* monoclinic Ag2CuF4 in #12: r2SCAN meta-GGA nearest neighbours (Cu–F) 1.87 Å, nearest neighbours (Ag–F) 2.34 Å
* tetragonal La5As4N in #79: HSE06 hybrid DFT calculated least direct gap 0.55 eV, calculated band gap with spin-orbit coupling 0.14 eV, calculated least direct gap with spin-orbit coupling 0.40 eV